With PBEsol on HSE06 bands+SOC, we obtain for AlB2N3 in P3m1 (at 4.5 GPa) an isotropic average of the electron mobility at room temperature of 364.9 cm²/Vs, a basal-plane electron mobility at room temperature of 306.5 cm²/Vs, an electron mobility along the c axis at room temperature of 481.6 cm²/Vs, an isotropically averaged hole mobility (T = 300 K) of 40.39 cm²/Vs, a basal-plane μ_p at room temperature of 56.23 cm²/Vs and a 300 K hole mobility along the crystallographic c axis of 8.720 cm²/Vs.